First-principles data

Formula, System, Functional, Remark, Drift mobility along the a axis at 300 K [cm²/(V s)], c-axis drift mobility (300 K) [cm²/(V s)]
scheelite-type SrWO4, hole-type charge carriers, PBEsol on HSE06 bands + spin-orbit coupling, "The power factor isn't converged with the carriers' mesh of wavevectors; At their thermal speed the carriers would travel less than 0.5 nm between collisions, so transport in bands, which the calculation assumes, doesn't hold", 2.8, 1.1